Crystal & Space group & System & Method & Result \\
\hline
cubic CsTe$_{2}$O$_{6}$ & No. 227 & neutral oxygen vacancy (VO), supercell size: 36 atoms & mBEEF & electronic DOS in a window of about ±0.4 eV centered on the Fermi energy 0.047 states/eV per atom \\
hexagonal Y$_{2}$PtSi$_{3}$ & No. 191 & germanium replacing silicon (GeSi), on 1 of 12 sublattice sites & r2SCAN+SOC & electronic DOS in a window of about ±0.4 eV centered on the Fermi energy 0.302 states/eV per atom \\
Ti2Fe & Fd-3m & - & r2SCAN & electronic DOS in a window of about ±0.4 eV centered on the Fermi energy 1.003 states/eV per atom \\
BaZnIn3 & I4mm & Hg substituting for Zn, 1 in 5 & PBEsol & electronic DOS in a window of about ±0.4 eV centered on the Fermi energy 0.369 states/eV per atom \\
Ti4WV3C4 & R3m & - & r2SCAN+SOC & electronic DOS in a window of about ±0.4 eV centered on the Fermi energy 0.767 states/eV per atom \\
hexagonal LaAuSi & No. 194 & copper replacing gold (CuAu), 12.5% Cu-doped & r2SCAN & electronic DOS in a window of about ±0.4 eV centered on the Fermi energy 0.498 states/eV per atom \\
MgYCu & Pbcm & In substituting for Mg, 1 in 8 & optB88-vdW & electronic DOS in a window of about ±0.4 eV centered on the Fermi energy 0.697 states/eV per atom \\
orthorhombic Nb$_{2}$C & No. 62 & - & r2SCAN+SOC & electronic DOS in a window of about ±0.4 eV centered on the Fermi energy 0.373 states/eV per atom \\
NbCo2 & P63/mmc & - & PBEsol & electronic DOS in a window of about ±0.4 eV centered on the Fermi energy 1.468 states/eV per atom; spin polarisation in the vicinity of the Fermi level -5.45 %; largest atomic spin magnetic moment 0.497 μ_B \\
trigonal Zr$_{2}$Ge & No. 157 & neutral zirconium vacancy (VZr) (11-fold site), supercell size: 27 atoms & PBEsol & electronic DOS in a window of about ±0.4 eV centered on the Fermi energy 0.815 states/eV per atom \\
orthorhombic Sc$_{2}$TiN$_{3}$ & No. 63 & - & r2SCAN+D3(BJ) & electronic DOS in a window of about ±0.4 eV centered on the Fermi energy 0.220 states/eV per atom \\
monoclinic TaW$_{2}$MoS$_{8}$ & No. 8 & neutral molybdenum on the tungsten site (MoW) (site 2 of 2), supercell size: 24 atoms & r2SCAN & electronic DOS in a window of about ±0.4 eV centered on the Fermi energy 0.237 states/eV per atom \\